With DFT-PBEsol, we obtain for Ta2NiAl3 in P6_3/mmc, No. 194 (under 10 GPa) an electrical resistivity at 300 K of 14 micro-ohm cm.

With DFT-r2SCAN, we obtain for ThRh2B2C in I4/mmm, No. 139 an electrical resistivity at 300 K of 13 micro-ohm cm.

With DFT-r2SCAN, we obtain for NbH in Cccm an electrical resistivity at 300 K of 9 micro-ohm cm.

Calculations on Ba5Al5Pb in P-6m2, No. 187 with PBEsol+SOC yield an electrical resistivity at 300 K of 100 micro-ohm cm.

Calculations on LaPt5 in P6/mmm, No. 191 with DFT-r2SCAN yield an electrical resistivity at 300 K of 22 micro-ohm cm.

Calculations on AgY2 in P4/mmm, No. 123 with DFT-r2SCAN yield an electrical resistivity at 300 K of 51 micro-ohm cm.

Calculations on Hf2CuB2 in Cmmm, No. 65 with DFT-PBEsol yield an electrical resistivity at 300 K of 19 micro-ohm cm.

Calculations on HfPdCuIn in F-43m, No. 216 with DFT-r2SCAN yield an electrical resistivity at 300 K of 24 micro-ohm cm.

With DFT-r2SCAN, we obtain for PdLiIn2 in Fm-3m an electrical resistivity at 300 K of 10 micro-ohm cm.

With DFT-r2SCAN, we obtain for MoNiP2 in P6_3/mmc, No. 194 an electrical resistivity at 300 K of 22 micro-ohm cm.

Calculations on Sc4NbRu5 in P4/mmm, No. 123 with DFT-r2SCAN yield an electrical resistivity at 300 K of 7 micro-ohm cm.

With DFT-PBEsol, we obtain for Hf4AsN2S in P-6m2, No. 187 (in the Hf4AuN2S lattice) an electrical resistivity at 300 K of 35 micro-ohm cm.

With DFT-r2SCAN, we obtain for ScYIr4 in F-43m an electrical resistivity at 300 K of 87 micro-ohm cm.

Calculations on Mg2PtSi in P6_3/mmc, No. 194 with PBEsol+SOC yield an electrical resistivity at 300 K of 15 micro-ohm cm.

Calculations on ScB2C2 in I4/mcm, No. 140 with DFT-r2SCAN yield an electrical resistivity at 300 K of 20 micro-ohm cm.

With DFT-r2SCAN, we obtain for LaNi3Zn2 in Cmmm, No. 65 an electrical resistivity at 300 K of 24 micro-ohm cm.

With DFT-r2SCAN, we obtain for ErIr3B2 in P6/mmm, No. 191 an electrical resistivity at 300 K of 52 micro-ohm cm.

With DFT-r2SCAN, we obtain for CaGe in Cmcm an electrical resistivity at 300 K of 36 micro-ohm cm.

With DFT-r2SCAN, we obtain for Li2CaO in P4/nmm an electrical resistivity at 300 K of 25 micro-ohm cm.

Calculations on WTi in Fd-3m, No. 227 with DFT-PBEsol yield an electrical resistivity at 300 K of 20 micro-ohm cm.

With DFT-r2SCAN, we obtain for InZr3N2 in P63/mmc an electrical resistivity at 300 K of 90 micro-ohm cm.

Calculations on trigonal barium silicide in P-3m1, No. 164 (uniaxial strain ε = -1.6% along [11-20]) with DFT-PBEsol yield an electrical resistivity at 300 K of 27 micro-ohm cm.

With DFT-PBEsol, we obtain for YHf2N3 in P-3m1 an electrical resistivity at 300 K of 13 micro-ohm cm.

With DFT-r2SCAN, we obtain for NiAs-type IrSn in P6_3/mmc, No. 194 an electrical resistivity at 300 K of 10 micro-ohm cm.

Calculations on LaCuGa2 in R-3m, No. 166 with DFT-r2SCAN yield an electrical resistivity at 300 K of 24 micro-ohm cm.

Calculations on LuCu2In in Fm-3m, No. 225 (in the LuAu2In lattice) with DFT-r2SCAN yield an electrical resistivity at 300 K of 29 micro-ohm cm.

Calculations on LaYRuPd in F-43m, No. 216 with DFT-r2SCAN yield an electrical resistivity at 300 K of 26 micro-ohm cm.

With PBEsol+SOC, we obtain for Nb2Sn in I4/mmm an electrical resistivity at 300 K of 23 micro-ohm cm.